First-principles data

crystal, space group, theory, volume [Å³/atom]
AuFeSc2C, No. 123, r2SCAN, 16
ZnTmCsS3, No. 63, r2SCAN+rVV10, 26